Simulation summary

- Ba2Sn2AsP3 (Fmm2): r2SCANh net magnetic moment 0.00 μB/formula unit
- GaCrS3 (Pnma): GGA-PBE net magnetic moment 0.00 μB/formula unit
- sodium calcium sulfide (Na₂Ca₃S₄) (R3̄m, #166): r²SCAN net magnetic moment 0.00 μB/formula unit
- Mn₃FeAl₁₁ intermetallic (P1, #1): r²SCAN net magnetic moment 3.24 μB/formula unit
- LiAgBr2 (Pmn21): r²SCAN net magnetic moment 0.00 μB/formula unit
- MgZrIrCo intermetallic (P4̄3m, #215): MS2 (remark: another spin order may be lower) net magnetic moment 0.74 μB/formula unit
- RbHClF (Pmc21): r²SCAN net magnetic moment 0.00 μB/formula unit
- Ge1 Se4 Si1 (I4̄, #82): HSE net magnetic moment 0.00 μB/formula unit